First-principles data

CdIn2SiO6 in R-3 was studied in PET-OMAD-S (machine-learned potential), where its single-crystal elastic constant C44 equals 53.46 GPa, its polycrystalline Poisson's ratio ν (Hill average) equals 0.298, its aggregate compressional wave velocity V_P equals 6.099 km s⁻¹, its shear sound speed (polycrystalline) equals 3.270 km s⁻¹ and its θ_D from elastic constants equals 483.0 K.

Ti2Pt2PbSi in P-4m2 was studied in PET-OMAD-S (machine-learned potential), where its single-crystal elastic constant C44 equals 70.57 GPa, its polycrystalline Poisson's ratio ν (Hill average) equals 0.322, its aggregate compressional wave velocity V_P equals 4.604 km s⁻¹, its shear sound speed (polycrystalline) equals 2.359 km s⁻¹ and its θ_D from elastic constants equals 297.6 K.

Within PBEsol, InGa3N3As in P3m1 is found to have a single-crystal elastic constant C44 of 47.25 GPa, a polycrystalline Poisson's ratio ν (Hill average) of 0.309, an empirical Vickers hardness estimate of 7.996 GPa, an aggregate compressional wave velocity V_P of 5.580 km s⁻¹, a shear sound speed (polycrystalline) of 2.931 km s⁻¹ and a θ_D from elastic constants of 397.0 K.

CsK2BiF6 in R3 was studied in PBEsol, where its single-crystal elastic constant C44 equals 11.79 GPa, its ω_max(Γ) of the simulation cell equals 425.8 cm-1, its polycrystalline Poisson's ratio ν (Hill average) equals 0.324, its aggregate compressional wave velocity V_P equals 3.053 km s⁻¹, its shear sound speed (polycrystalline) equals 1.558 km s⁻¹ and its θ_D from elastic constants equals 187.7 K.

Within PET-OMAD-S (machine-learned potential), Au3AgIn3Sb2 in I-4m2 is found to have a single-crystal elastic constant C44 of 5.01 GPa, a polycrystalline Poisson's ratio ν (Hill average) of 0.455, an aggregate compressional wave velocity V_P of 2.916 km s⁻¹, a shear sound speed (polycrystalline) of 0.836 km s⁻¹ and a θ_D from elastic constants of 99.21 K.

W4MoC5 in P-6m2 was studied in PET-OMat-S (machine-learned potential), where its single-crystal elastic constant C44 equals 242.5 GPa, its polycrystalline Poisson's ratio ν (Hill average) equals 0.218, its aggregate compressional wave velocity V_P equals 7.122 km s⁻¹, its shear sound speed (polycrystalline) equals 4.277 km s⁻¹ and its θ_D from elastic constants equals 642.4 K.

Within r2SCAN, Rh3Ni in I4/mmm (remark: doubtful) is found to have a single-crystal elastic constant C44 of 164.1 GPa, a polycrystalline Poisson's ratio ν (Hill average) of 0.278, an aggregate compressional wave velocity V_P of 6.094 km s⁻¹, a shear sound speed (polycrystalline) of 3.377 km s⁻¹ and a θ_D from elastic constants of 475.4 K.

Within MACE-MPA-0 (machine-learned potential), Fe2CrCSn in P4/mmm is found to have a single-crystal elastic constant C44 of 64.31 GPa, a polycrystalline Poisson's ratio ν (Hill average) of 0.267, an aggregate compressional wave velocity V_P of 5.762 km s⁻¹, a shear sound speed (polycrystalline) of 3.247 km s⁻¹ and a θ_D from elastic constants of 470.4 K.

Within PET-OMat-S (machine-learned potential), NbSi7C8 in P3m1 is found to have a single-crystal elastic constant C44 of 95.96 GPa, a polycrystalline Poisson's ratio ν (Hill average) of 0.223, an aggregate compressional wave velocity V_P of 10.27 km s⁻¹, a shear sound speed (polycrystalline) of 6.128 km s⁻¹ and a θ_D from elastic constants of 909.0 K.

Within LDA, RhSn2 in Fm-3m is found to have a single-crystal elastic constant C44 of 32.35 GPa, a polycrystalline Poisson's ratio ν (Hill average) of 0.372, an aggregate compressional wave velocity V_P of 4.280 km s⁻¹, a shear sound speed (polycrystalline) of 1.933 km s⁻¹ and a θ_D from elastic constants of 237.0 K.

Ta2Ru7Co in P3m1 was studied in PET-OMat-S (machine-learned potential), where its single-crystal elastic constant C44 equals 48.55 GPa, its polycrystalline Poisson's ratio ν (Hill average) equals 0.353, its aggregate compressional wave velocity V_P equals 5.204 km s⁻¹, its shear sound speed (polycrystalline) equals 2.479 km s⁻¹ and its θ_D from elastic constants equals 341.5 K.

WMoSi4C6 in P3m1 was studied in MACE-MPA-0 (machine-learned potential), where its single-crystal elastic constant C44 equals 93.68 GPa, its polycrystalline Poisson's ratio ν (Hill average) equals 0.251, its aggregate compressional wave velocity V_P equals 7.632 km s⁻¹, its shear sound speed (polycrystalline) equals 4.404 km s⁻¹ and its θ_D from elastic constants equals 650.0 K.